Computed values

Formula, Space group, Case, Theory, Remark, Result
GaO6TbTe, "P312, #149", -, DFT-r2SCAN, -, ΔH_f -2.25 eV atom⁻¹
CaMg2NiSr, "P4/mmm, #123", -, DFT-r2SCAN, -, absorptive part of the interband relative permittivity at 0.5 eV 51; absorptive part of the interband relative permittivity at 0.75 eV 23; absorptive part of the interband relative permittivity at 1 eV 17; absorptive part of the interband relative permittivity at 1.25 eV 13; absorptive part of the interband relative permittivity at 1.5 eV 13; absorptive part of the interband relative permittivity at 2 eV 13
La2N2S, "C2/c, #15", -, DFT-r2SCAN, -, static dielectric constant κ 26.3
MgO6PaU, "P-31c, #163", -, DFT-r2SCAN, -, saturation magnetic polarisation J_s 0.096 T
Cl6CsPuTl2, "P21/c, #14", -, r2SCAN+U, -, average partial charge on cesium by Bader partitioning 0.89 e; average partial charge on thallium by Bader partitioning 0.76 e; average partial charge on plutonium by Bader partitioning 2.06 e; average partial charge on chlorine by Bader partitioning -0.75 e
CrMoO4, "Cmm2, #35", "(111) surface plane, a half layer of Cr termination above O and MoO", DFT-r2SCAN, -, sphere-integrated magnetic moment of the topmost chromium atoms 2.21 μ_B
KNaMnSi4O10, P-1, -, r2SCAN+U, -, 11 component of the elastic stiffness tensor in Voigt notation 167 GPa; 12 component of the elastic stiffness tensor in Voigt notation 31.4 GPa; 13 component of the elastic stiffness tensor in Voigt notation 31.7 GPa; 22 component of the elastic stiffness tensor in Voigt notation 48.0 GPa; 23 component of the elastic stiffness tensor in Voigt notation 39.4 GPa; 33 component of the elastic stiffness tensor in Voigt notation 138 GPa
AgBaSe3Y, "Cmcm, #63", "V_Se center, frac. coords [0, 0.36, 0.05], Wyckoff symbol 8f", DD-RSH-CAM, further charges may be stable, (2+/+) level relative to the valence band maximum 1.11 eV; (2+/+) level's depth below the conduction band minimum 1.27 eV; (+/0) level relative to the valence band maximum 1.50 eV; (+/0) level's depth below the conduction band minimum 0.89 eV